DFT results

1. NiPdSi2 (P21/m): DFT (r2SCAN) pressure dependence ∂νi/∂P of the highest-frequency vibration 3.3 cm-1/GPa, Grüneisen parameter γi of the highest-wavenumber mode 1.42, lowest mode Grüneisen constant from 50 cm-1 upwards 1.33, incompressibility 172 GPa
2. Ca-Pd-Au compound CaPd2Au4 (I4/mmm): DFT (r2SCAN) incompressibility 125 GPa
3. C4Cl3CoO4Ge (R3), at 2 GPa: SevenNet-l3i5+D3(BJ) (machine-learned potential) average volume per atom 16.4 Å³/atom
4. lithium thorium iridium silicide (LiTh2Ir4Si3) (P-4m2): DFT (r2SCAN) Li-site Vzz 0.09 ×10²¹ V/m², electric field gradient asymmetry η at the lithium nucleus 0.00, modulus of the lithium nuclear quadrupole coupling e²Qq/h 0.083 MHz, maximum lithium nuclear quadrupole resonance (NQR) frequency 0.042 MHz, Th-site Vzz -22.4 ×10²¹ V/m²